Computed values

1. NaCaCu2H6 [P4/mmm]: r2SCAN meta-GGA cell volume V (10 atoms) 88.60 Å³, volume per atom 8.860 Å³
2. CaV5O11 [P-1]: r2SCAN meta-GGA cell volume V (Z = 1) 205.0 Å³
3. MgPdCuSn [F-43m]: r2SCAN meta-GGA cell volume V 261.0 Å³, number of formula units Z 4, volume per atom 16.31 Å³
4. Ti3SnO8 [Immm]: rigid-ion Morse (force field) cell volume V 260.2 Å³, number of formula units Z 2
5. Ra3ThHg4 [P4/mmm]: DFT (PBEsol) cell volume V 269.2 Å³, number of formula units Z 1
6. hcp elemental rhodium [P6_3/mmc]: DFT-LDA cell volume V (2 atoms) 26.62 Å³, volume per atom 13.31 Å³
7. Pb2CdF6 [I4/mmm]: SevenNet-0 (machine-learned potential) cell volume V 290.4 Å³, number of atoms in the cell 18
8. YHfFe4 [F-43m]: PET-OMat-S (machine-learned potential) cell volume V (Z = 4) 356.3 Å³
9. Ti2MoWS8 [Pm]: r²SCAN+D3(BJ) cell volume V 220.0 Å³, number of atoms in the cell 12
10. Y9HgTaWMo4O32 [P2]: DFT (PBEsol) cell volume V 596.2 Å³, number of atoms in the cell 48, volume per atom 12.42 Å³
11. RbNaLi6Si8O20 [C2/m]: r²SCAN+rVV10 cell volume V 900.7 Å³, number of atoms in the cell 72
12. CsMo3Te6 [P-1]: r2SCAN meta-GGA cell volume V 667.8 Å³, number of atoms in the cell 20, volume per atom 33.39 Å³